## Ba3Au4In2 (C2/m), -2.4% uniaxial strain along [010], other dimensions held
DFT (r2SCAN) results
mean nearest-neighbour (NN) spacing: 2.993 Å
shortest Ba–X distance (X in the first shell): 3.302 Å
first-shell Ba bond distance (max.): 4.039 Å

## trigonal CaMnTeO$_6$ (P$\bar{3}$1c)
r2SCAN+U results
separation of the two highest valence bands in the VBM spin channel: 0.00 eV

## hexagonal Ti$_2$TaB$_6$ (P6/mmm)
hybrid DFT (HSE06) results
calculated E$_g$: 0.0 eV

## orthorhombic Pb$_3$TiO$_5$ (Pmc2$_1$)
DFT (r2SCAN) results
bulk modulus: 34 GPa